Calculations on Cu4IrHf in F-43m, no. 216 with r2SCAN yield a N_5d(EF) of Hf in states/(eV·Hf atom) of 1.56, a N_5d(EF) of Ir in states/(eV·Ir atom) of 0.69 and a N_3d(EF) of Cu in states/(eV·Cu atom) of 0.31.

With PBEsol, we obtain for CaBa2Se3 in P-3m1, no. 164 an elastic constant C13 of 31.78 GPa, an elastic constant C33 of 69.71 GPa, an elastic constant C44 of 33.93 GPa, a ν_VRH of 0.260, a longitudinal sound velocity vl (polycrystalline) of 3.979 km/s and a S-wave velocity of the polycrystalline material of 2.266 km/s.

With r2SCAN, we obtain for β-AlNaO2 (T = 300 K) a median heat-carrier MFP of 56 nm, a median group speed of heat-conducting phonon modes of 4.0 km/s and a median relaxation time τ of the heat carriers of 11 ps.

With r2SCAN, we obtain for Y2Ni3P in Fmmm an EFG Vzz (P) of 0.10 ×10²¹ V/m² and a (Vxx − Vyy)/Vzz at the P site of 0.53.

With r2SCAN+rVV10 with HSE06 band edges, we obtain for O on Bi's site in Al2BiSb in I-42d a ZPL (e⁻ capture at q = +1) of 0.75 eV, a reorganization energy for electron capture by the q = +1 defect of 0.29 eV, a mean phonon energy ħω for electron capture at q = +1 of 17 meV, a Huang–Rhys factor S (lower bound, electron capture, q = +1) of 17.2, a configuration-coordinate crossing-point barrier for electron capture by the +1 charge state of 0.18 eV and a photoluminescence peak energy for radiative recombination of a conduction-band electron with the defect in charge state +1 of 0.45 eV.

Calculations on AgSc2InTe4 in Cmcm with r2SCAN+rVV10 yield a plasma frequency ωp of 0.28 eV, an rms electron group velocity at EF of 1.91 ×10⁵ m/s, a minimum plasma frequency of 0.21 eV, a Drude plasma energy (maximum over directions) of 0.35 eV and a product of resistivity and electron mean free path along the most favourable axis of 862 ×10⁻¹⁶ Ω m².

With r2SCAN, we obtain for SnF3 in P42/mcm, no. 132 a valence-band hole effective mass within the ab plane of 1.1 m_e and a m*h,∥c of 1.1 m_e.

Calculations on Co2TeO6 in P42/mnm, no. 136 with r2SCAN+U yield a mean Co on-site force constant of 482 N/m, a mean Te on-site force constant of 687 N/m and a mean O on-site force constant of 302 N/m.

Calculations on In5AgY in P4/mmm, no. 123 with r2SCAN yield an EFG Vzz (Y) of -1.60 ×10²¹ V/m², a (Vxx − Vyy)/Vzz at the Y site of 0.00, an EFG Vzz (Ag) of -0.06 ×10²¹ V/m² and a (Vxx − Vyy)/Vzz at the Ag site of 0.00.

Calculations on an Al_Ti center in TiPbO3 in C2/c, no. 15 (site 4e, (x, y, z) = (0, 0.43, 0.25), μ limit with the lowest defect E_form) with r2SCAN with HSE06 band edges (remark: further charges may be stable) yield an energy of formation for net charge -1 with the electron chemical potential at the VBM of 1.98 eV.

Calculations on the trigonal IrGe4 (0001)/orthorhombic TlI (010) interface with r2SCAN+rVV10 yield a shortest nearest-neighbor distance across the interface of 2.81 Å.

With r2SCAN, we obtain for Rh2FeB in Pnma, no. 62 a calculated Eg of 0.00 eV.

Calculations on FeSi-type SnRh with PBEsol+SOC yield a median phonon energy weighted by contribution to the resistivity at 77 K of 13 meV.

With r2SCAN, we obtain for Er2V2O7 in Fd-3m (remark: 4f levels left out) a calculated Eg of 0.00 eV.

Calculations on Ni4Ti3Ge4 in Immm, no. 71 with PBEsol yield a volume of 13.5 Å³/atom.

With r2SCAN, we obtain for RhBiSr2O6 in C2/m, no. 12 an O 2p PDOS per atom integrated over occupied states of 5.1 and an O 2p-band center vs. VBM (occupied states) of -3.39 eV.